Q: What does r2SCAN with spin–orbit coupling give for CaAg4F6 (space group P1) (remark: The undoped crystal's own electrons and holes change the coefficient by 10 μV/K or more up to 10¹⁸ per cm³ at 600 K and up to 10¹⁹ at 900 K, and the second set's often at heavier doping and lower temperature too. Those values, of which some even have their sign reversed, hang on the gap, and on giving electrons and holes the same relaxation time. r2SCAN usually makes a gap too narrow. HSE06 gives these bands a gap of 2.35 eV; The holes are so heavy that they may hop rather than move in bands, which the calculation assumes)?
A: The undoped conductivity σ divided by scattering time τ at 600 K is 0.00070 ×10¹⁸ per Ω m s and the undoped conductivity σ divided by scattering time τ at 900 K is 0.034 ×10¹⁸ per Ω m s.

Q: What does r2SCAN with spin–orbit coupling give for ordered Hg0.5Cd0.5Te (space group Cm, no. 8) (remark: The undoped crystal's own electrons and holes change the coefficient by 10 μV/K or more up to 10¹⁸ per cm³ at 300 K, up to 10¹⁹ at 600 K and up to 10²⁰ at 900 K, and the second set's often at heavier doping and lower temperature too. Those values, of which some even have their sign reversed, hang on the gap, and on giving electrons and holes the same relaxation time. r2SCAN usually makes a gap too narrow. HSE06 gives these bands a gap of 0.45 eV)?
A: The undoped conductivity σ divided by scattering time τ at 300 K is 0.093 ×10¹⁸ per Ω m s, the undoped conductivity σ divided by scattering time τ at 600 K is 0.57 ×10¹⁸ per Ω m s and the undoped conductivity σ divided by scattering time τ at 900 K is 1.3 ×10¹⁸ per Ω m s.

Q: What does HSE06 with spin–orbit coupling give for TaGa3 (space group I4/mmm)?
A: The relaxation-time-normalized electrical conductivity of the undoped crystal parallel to the a axis at 300 K is 98 ×10¹⁸ per Ω m s, the relaxation-time-normalized electrical conductivity of the undoped crystal parallel to the a axis at 600 K is 100 ×10¹⁸ per Ω m s, the relaxation-time-normalized electrical conductivity of the undoped crystal parallel to the a axis at 900 K is 110 ×10¹⁸ per Ω m s, the intrinsic σ/τ along c at 300 K is 53 ×10¹⁸ per Ω m s, the intrinsic σ/τ along c at 600 K is 59 ×10¹⁸ per Ω m s and the intrinsic σ/τ along c at 900 K is 70 ×10¹⁸ per Ω m s.

Task: estimate the r2SCAN with spin–orbit coupling result for rock-salt zinc(II) oxide (space group Fm-3m, no. 225).
Answer: undoped conductivity σ divided by scattering time τ at 900 K 0.0013 ×10¹⁸ per Ω m s

Task: estimate the HSE06 with spin–orbit coupling result for NbIrS4 (space group Pmn2_1, no. 31).
Answer: undoped conductivity σ divided by scattering time τ at 600 K 0.0031 ×10¹⁸ per Ω m s and undoped conductivity σ divided by scattering time τ at 900 K 0.077 ×10¹⁸ per Ω m s

Task: estimate the r2SCAN with spin–orbit coupling result for RbTlO2 (space group R-3m, no. 166) (remark: The undoped crystal's own electrons and holes change the coefficient by 10 μV/K or more up to 10¹⁸ per cm³ at 900 K, and the second set's often at heavier doping and lower temperature too. Those values hang on the gap, and on giving electrons and holes the same relaxation time. r2SCAN usually makes a gap too narrow. HSE06 gives these bands a gap of 2.02 eV).
Answer: relaxation-time-normalized electrical conductivity of the undoped crystal parallel to the a axis at 900 K 0.0080 ×10¹⁸ per Ω m s and intrinsic σ/τ along c at 900 K 0.0060 ×10¹⁸ per Ω m s

Task: estimate the r2SCAN with spin–orbit coupling result for Ba3P4 (space group Fdd2) (remark: The undoped crystal's own electrons and holes change the coefficient by 10 μV/K or more up to 10¹⁸ per cm³ at 600 K and up to 10¹⁹ at 900 K, and the second set's often at heavier doping and lower temperature too. Those values, of which some even have their sign reversed, hang on the gap, and on giving electrons and holes the same relaxation time. r2SCAN usually makes a gap too narrow. HSE06 gives these bands a gap of 1.09 eV).
Answer: relaxation-time-normalized electrical conductivity of the undoped crystal parallel to the a axis at 300 K 3.6e-06 ×10¹⁸ per Ω m s, relaxation-time-normalized electrical conductivity of the undoped crystal parallel to the a axis at 600 K 0.0070 ×10¹⁸ per Ω m s, relaxation-time-normalized electrical conductivity of the undoped crystal parallel to the a axis at 900 K 0.12 ×10¹⁸ per Ω m s, intrinsic b-axis conductivity normalised by the relaxation time τ at 300 K 3.1e-06 ×10¹⁸ per Ω m s, intrinsic b-axis conductivity normalised by the relaxation time τ at 600 K 0.0067 ×10¹⁸ per Ω m s and intrinsic b-axis conductivity normalised by the relaxation time τ at 900 K 0.12 ×10¹⁸ per Ω m s

Q: What does r2SCAN with spin–orbit coupling give for MgHg2Te3 (space group Cmc2_1, no. 36) (remark: The undoped crystal's own electrons and holes change the coefficient by 10 μV/K or more up to 10¹⁸ per cm³ at 600 K and up to 10¹⁹ at 900 K, and the second set's often at heavier doping and lower temperature too. Those values, of which some even have their sign reversed, hang on the gap, and on giving electrons and holes the same relaxation time. r2SCAN usually makes a gap too narrow. HSE06 gives these bands a gap of 0.83 eV)?
A: The relaxation-time-normalized electrical conductivity of the undoped crystal parallel to the a axis at 300 K is 3.1e-05 ×10¹⁸ per Ω m s, the relaxation-time-normalized electrical conductivity of the undoped crystal parallel to the a axis at 600 K is 0.016 ×10¹⁸ per Ω m s, the relaxation-time-normalized electrical conductivity of the undoped crystal parallel to the a axis at 900 K is 0.16 ×10¹⁸ per Ω m s, the intrinsic b-axis conductivity normalised by the relaxation time τ at 300 K is 3.2e-05 ×10¹⁸ per Ω m s, the intrinsic b-axis conductivity normalised by the relaxation time τ at 600 K is 0.016 ×10¹⁸ per Ω m s and the intrinsic b-axis conductivity normalised by the relaxation time τ at 900 K is 0.16 ×10¹⁸ per Ω m s.

Task: estimate the HSE06 with spin–orbit coupling result for Ge7Si25 (space group P1, no. 1).
Answer: electrical conductivity per relaxation time σ/τ of the undoped material in its most conductive direction at 600 K 0.00057 ×10¹⁸ per Ω m s, electrical conductivity per relaxation time σ/τ of the undoped material in its most conductive direction at 900 K 0.029 ×10¹⁸ per Ω m s, undoped electrical conductivity over relaxation time along the second principal axis at 600 K 0.00049 ×10¹⁸ per Ω m s, undoped electrical conductivity over relaxation time along the second principal axis at 900 K 0.025 ×10¹⁸ per Ω m s, electrical conductivity divided by relaxation time (undoped, third-best conducting axis, 600 K) 0.00033 ×10¹⁸ per Ω m s and electrical conductivity divided by relaxation time (undoped, third-best conducting axis, 900 K) 0.018 ×10¹⁸ per Ω m s